Calculated properties

## zinc tetraphosphide (ZnP4) (P41212, no. 92)
r²SCAN + spin-orbit coupling results
remark: The undoped crystal's own electrons and holes change the coefficient by 10 μV/K or more up to 10¹⁸ per cm³ at 900 K, and the second set's often at heavier doping and lower temperature too. Those values hang on the gap, and on giving electrons and holes the same relaxation time. r2SCAN usually makes a gap too narrow. HSE06 gives these bands a gap of 1.55 eV
intrinsic carrier density at 600 K: 7.8e+15 per cm³
intrinsic carrier density at 900 K: 5.5e+17 per cm³

## Ca2Pd3O8 (R-3m, no. 166)
r²SCAN + spin-orbit coupling results
remark: The undoped crystal's own electrons and holes change the coefficient by 10 μV/K or more up to 10¹⁹ per cm³ at 900 K, and the second set's often at heavier doping and lower temperature too. Those values, of which some even have their sign reversed, hang on the gap, and on giving electrons and holes the same relaxation time. r2SCAN usually makes a gap too narrow. HSE06 gives these bands a gap of 2.78 eV; The holes are so heavy that they may hop rather than move in bands, which the calculation assumes
intrinsic carrier density at 600 K: 8.4e+15 per cm³
intrinsic carrier density at 900 K: 7.9e+17 per cm³

## SbSe2 (C2/m, no. 12)
HSE06 + spin-orbit coupling results
intrinsic carrier density at 600 K: 1.7e+15 per cm³
intrinsic carrier density at 900 K: 1.4e+17 per cm³

## Ba2Ca2BiPO (I4mm)
r²SCAN + spin-orbit coupling results
remark: The undoped crystal's own electrons and holes change the coefficient by 10 μV/K or more up to 10¹⁸ per cm³ at 300 K, up to 10¹⁹ at 600 K and up to 10¹⁹ at 900 K, and the second set's often at heavier doping and lower temperature too. Those values hang on the gap, and on giving electrons and holes the same relaxation time. r2SCAN usually makes a gap too narrow. HSE06 gives these bands a gap of 0.37 eV
intrinsic carrier density at room temperature: 1.1e+17 per cm³
intrinsic carrier density at 600 K: 2.4e+18 per cm³
intrinsic carrier density at 900 K: 9.6e+18 per cm³

## LiErGe (P-62m, no. 189)
HSE results
intrinsic carrier density at room temperature: 4.5e+19 per cm³
intrinsic carrier density at 600 K: 7.1e+19 per cm³
intrinsic carrier density at 900 K: 1.1e+20 per cm³

## BaSrGe (Pnma, no. 62)
r²SCAN + spin-orbit coupling results
remark: The undoped crystal's own electrons and holes change the coefficient by 10 μV/K or more up to 10¹⁸ per cm³ at 300 K, up to 10¹⁹ at 600 K and up to 10²⁰ at 900 K, and the second set's often at heavier doping and lower temperature too. Those values, of which some even have their sign reversed, hang on the gap, and on giving electrons and holes the same relaxation time. r2SCAN usually makes a gap too narrow. HSE06 gives these bands a gap of 0.36 eV
intrinsic carrier density at room temperature: 1.2e+17 per cm³
intrinsic carrier density at 600 K: 2.5e+18 per cm³
intrinsic carrier density at 900 K: 1.2e+19 per cm³

## In2Sn3S7 (P21/m, no. 11)
HSE06 + spin-orbit coupling results
intrinsic carrier density at 600 K: 5.6e+15 per cm³
intrinsic carrier density at 900 K: 3.1e+17 per cm³

## Ag2BiO3 (Pnn2, no. 34)
HSE06 + spin-orbit coupling results
intrinsic carrier density at 900 K: 2.8e+16 per cm³

## chalcopyrite ZnSnN2 (I-42d)
HSE06 + spin-orbit coupling results
intrinsic carrier density at 900 K: 2.7e+16 per cm³

## yttrium mononitride (YN) (P63/mmc, no. 194)
HSE06 + spin-orbit coupling results
intrinsic carrier density at 900 K: 1.3e+15 per cm³

## Ba2ZrSe2S2 (I4/mmm, no. 139)
HSE06 + spin-orbit coupling results
intrinsic carrier density at 600 K: 3.1e+15 per cm³
intrinsic carrier density at 900 K: 1.9e+17 per cm³

## AgMgGaTe3 (Cm)
HSE06 + spin-orbit coupling results
intrinsic carrier density at 600 K: 2.3e+15 per cm³
intrinsic carrier density at 900 K: 1.3e+17 per cm³

## Ba5Sb3F (I4/mcm)
r²SCAN + spin-orbit coupling results
remark: The undoped crystal's own electrons and holes change the coefficient by 10 μV/K or more up to 10¹⁸ per cm³ at 900 K, and the second set's often at heavier doping and lower temperature too. Those values hang on the gap, and on giving electrons and holes the same relaxation time. r2SCAN usually makes a gap too narrow. HSE06 gives these bands a gap of 0.95 eV
intrinsic carrier density at 600 K: 2.6e+16 per cm³
intrinsic carrier density at 900 K: 8e+17 per cm³

## Ba2SnTe3 (C2/c, no. 15)
r²SCAN + spin-orbit coupling results
intrinsic carrier density at 900 K: 3.3e+15 per cm³

## AgBiZrS4 (Imma, no. 74)
r²SCAN + spin-orbit coupling results
remark: The undoped crystal's own electrons and holes change the coefficient by 10 μV/K or more up to 10¹⁸ per cm³ at 900 K, and the second set's often at heavier doping and lower temperature too. Those values hang on the gap, and on giving electrons and holes the same relaxation time. r2SCAN usually makes a gap too narrow. HSE06 gives these bands a gap of 1.32 eV
intrinsic carrier density at 600 K: 9.9e+15 per cm³
intrinsic carrier density at 900 K: 4e+17 per cm³

## sulvanite Cu3NbTe4 (P-43m)
HSE06 + spin-orbit coupling results
intrinsic carrier density at 900 K: 2.8e+16 per cm³

## Sb2TeS5 (Cmcm, no. 63)
HSE06 + spin-orbit coupling results
intrinsic carrier density at room temperature: 9.4e+13 per cm³
intrinsic carrier density at 600 K: 1.8e+17 per cm³
intrinsic carrier density at 900 K: 3e+18 per cm³

## anti-Ruddlesden-Popper Sr4Sb2O (I4/mmm)
r²SCAN + spin-orbit coupling results
intrinsic carrier density at 600 K: 3.5e+14 per cm³
intrinsic carrier density at 900 K: 3.1e+16 per cm³

## hexagonal tungsten(VI) oxide (P6/mmm, no. 191)
HSE06 + spin-orbit coupling results
intrinsic carrier density at 900 K: 7.4e+15 per cm³

## SrLaAsTe (R3m, no. 160)
r²SCAN + spin-orbit coupling results
remark: The undoped crystal's own electrons and holes change the coefficient by 10 μV/K or more up to 10¹⁸ per cm³ at 900 K, and the second set's often at heavier doping and lower temperature too. Those values hang on the gap, and on giving electrons and holes the same relaxation time. r2SCAN usually makes a gap too narrow. HSE06 gives these bands a gap of 1.12 eV
intrinsic carrier density at 600 K: 4.3e+15 per cm³
intrinsic carrier density at 900 K: 2.1e+17 per cm³

## vysotskite (palladium(II) sulfide) (P42/m, no. 84)
HSE06 + spin-orbit coupling results
intrinsic carrier density at 600 K: 2.4e+16 per cm³
intrinsic carrier density at 900 K: 7.9e+17 per cm³

## 2H-MoSe2 (P63/mmc)
HSE06 + spin-orbit coupling results
intrinsic carrier density at 900 K: 3.4e+16 per cm³

## hafnium(IV) nitride (Hf3N4) (C2/m, no. 12)
HSE06 + spin-orbit coupling results
intrinsic carrier density at 900 K: 1.4e+15 per cm³

## Zr2TiNi2Pd2As4 (Pm, no. 6)
r²SCAN + spin-orbit coupling results
remark: The undoped crystal's own electrons and holes change the coefficient by 10 μV/K or more up to 10²⁰ per cm³ at 300 K, up to 10²¹ at 600 K and up to 10²¹ at 900 K, and the second set's often at heavier doping and lower temperature too. Those values, of which some even have their sign reversed, hang on the overlap, and on giving electrons and holes the same relaxation time. r2SCAN can close a real gap. HSE06 gives these bands no gap
intrinsic carrier density at room temperature: 2.1e+20 per cm³
intrinsic carrier density at 600 K: 3.8e+20 per cm³
intrinsic carrier density at 900 K: 6.6e+20 per cm³